Computed values

Within DFT (r2SCAN), SrTaCu2As3 (P42/mnm) is found to have a net moment per formula unit of 0.00 μB. Within r²SCAN+rVV10, Pt2ScInTe5 (I4/mcm) is found to have a magnetic moment of 0.00 μB per formula unit. Nb5Al3 (I4/mcm) was studied in r²SCAN+rVV10, where its total magnetic moment per formula unit equals 0.00 μB. Zr2Zn (I4/mmm) was studied in DFT (r2SCAN), where its magnetic moment equals 0.00 μB per formula unit. Within r²SCAN+U, K2LaCeO4 (P2/m) is found to have a magnetic moment of 0.00 μB per formula unit. Within DFT-PBEsol, Na2MnGeS4 (I-42m) is found to have a magnetic moment per formula unit of 0.00 μB. Within hybrid DFT (HSE06), LiBiSn3Te5 (R3m) is found to have a net moment m per formula unit of 0.00 μB. Y2Co4In3 (P-3m1) was studied in AM05 (remark: another spin order may be lower), where its total magnetic moment per formula unit equals 3.04 μB.